First-principles data

Calculations on Sc2TaVO8 (#38) with r²SCAN yield a cell volume (Z = 2) of 328.1 Å³. With r²SCAN, we obtain for LaPdIn4 (#63) a cell volume of 579.1 Å³ and a number of formula units Z of 4. With optB86b-vdW, we obtain for Lu3YTeSe5 (Cm) a cell volume of 560.6 Å³, a number of atoms in the cell of 20 and a volume per atom of 28.03 Å³. With r²SCAN, we obtain for RbCuO (#139) a cell volume of 522.7 Å³ and a number of formula units Z of 8. With PET-OMAD-S (machine-learned potential), we obtain for SbSe3 (#123) a cell volume of 93.93 Å³ and a number of atoms in the cell of 4. Calculations on zincblende CuCl (#216) with vdW-DF-cx yield a cell volume of 151.1 Å³ and a number of atoms in the cell of 8. With r²SCAN, we obtain for TiRhSi (#189) a cell volume of 128.7 Å³ and a number of atoms in the cell of 9. Calculations on Zr3Zn (#221) with WC yield a cell volume of 79.13 Å³, a number of formula units Z of 1 and a volume per atom of 19.78 Å³. With PBE+D3, we obtain for CdI2 (#166) a cell volume (hexagonal axes) of 327.3 Å³ and a number of atoms in the cell of 9. Calculations on GeIBr (C2/m) with vdW-DF2 yield a cell volume (12 atoms) of 449.7 Å³ and a volume per atom of 37.47 Å³. Calculations on Cu2Al2SSe3 (C2) with r²SCAN50 yield a cell volume (16 atoms) of 333.7 Å³. With vdW-DF-C09, we obtain for K2MgCdP2 (#115) a cell volume of 146.9 Å³ and a number of formula units Z of 1. Calculations on BiAlF6 (#148) with r²SCAN+rVV10 yield a cell volume (hexagonal axes) of 315.6 Å³, a number of atoms in the cell of 24 and a volume per atom of 13.15 Å³. With CHGNet 0.3.0 (machine-learned potential), we obtain for δ′-NbN a cell volume (Z = 2) of 43.43 Å³. With r²SCAN, we obtain for Sr2SeS (#166) a cell volume (hexagonal axes, 12 atoms) of 350.0 Å³. With GGA-PBEsol, we obtain for AuAgIn (#107) a cell volume of 111.4 Å³ and a number of formula units Z of 2.